YbSbSe3 (space group P2_1/c, no. 14) / r2SCAN+D4 (remark: the magnetic order is undecided) / magnetic moment 0.00 μB per formula unit
ScCrV2O6 (space group R3) / DFT-HSE06 / total magnetic moment 0.00 μB per formula unit
Mg2WFe (space group F-43m, no. 216) / DFT-r2SCAN / total magnetic moment 0.00 μB/formula unit
Be3Al2Si5C8 (space group P3m1, no. 156) / DFT-r2SCAN / total spin moment 0.00 μB/formula unit
Co3Pt2Fe3 (space group R-3m) / DFT-r2SCAN / net magnetic moment per f.u. 15.92 Bohr magnetons
CoPN2 (space group Fdd2, no. 43) / DFT-r2SCAN / magnetic moment 2.0 μB/formula unit
Cu2CdO4 (space group C2/m, no. 12) / r2SCAN+rVV10 / M_tot 0.00 μB per formula unit
Ba2CoO4 (space group P2_1/c, no. 14) / DFT-r2SCAN / magnetic moment per formula unit 0.00 μB
Mn7As2P2 (space group Amm2) / DFT-PBEsol (remark: another spin order may be lower) / magnetic moment per formula unit 12.39 μB
Sr3In5 (space group Cmcm, no. 63) / DFT-r2SCAN / net magnetic moment per f.u. 0.00 Bohr magnetons
V4ZnSi3 (space group P-6c2) / DFT-r2SCAN / total magnetic moment per formula unit 3.42 μB
CaMnCl5 (space group C2/c) / DFT-r2SCAN (remark: another spin order may be lower) / net magnetic moment 4.00 μB per formula unit
HfTaSiBO8 (space group I-4m2, no. 119) / DFT-r2SCAN / net magnetic moment 0.00 μB per formula unit
Ta4Rh13Pt3 (space group P4/mmm, no. 123) / DFT-r2SCAN / total magnetic moment per formula unit 0.00 μB
CuFeO(OH)2F (space group P21/m) / r2SCAN+U+rVV10 / net moment per formula unit 0.00 μB
AgTe2 (space group P21/c) / r2SCAN+rVV10 / net magnetic moment per f.u. 0.00 Bohr magnetons
BaIr2Be2 (space group I4/mmm, no. 139) / DFT-PBEsol / magnetic moment 0.00 μB per formula unit
CrIr3 (space group Pm-3m, no. 221) / DFT-PBEsol / magnetic moment 1.12 μB/formula unit
Be8AlSn7As16 (space group I-4, no. 82) / r2SCANh / net magnetic moment per f.u. 0.00 Bohr magnetons
vanadium disilicide (space group Fm-3m, no. 225) / DFT-r2SCAN (remark: another spin order may be lower) / magnetic moment 2.26 μB/formula unit
Li2Tl2SnTe4 (space group Fmm2, no. 42) / r2SCAN+rVV10 / total spin moment per formula unit 0.00 μB
Rb3Pd4F12 (space group P4/mmm, no. 123) / DFT-PBEsol / magnetic moment 0.00 μB per formula unit
Sc3CrO6 (space group R-3, no. 148) / SCAN / total magnetic moment 3.0 μB per formula unit
Mn3Cu5 (space group Cmmm, no. 65) / DFT-r2SCAN / total magnetic moment 0.00 μB per formula unit